With DFT (LDA), we obtain for Ba2Au3Ga (space group Pmm2) a heat of formation of -0.68 eV per atom. Calculations on CsRbNaF3 (space group P21/m) with DFT (r2SCAN) yield a heat of formation of -2.86 eV per atom.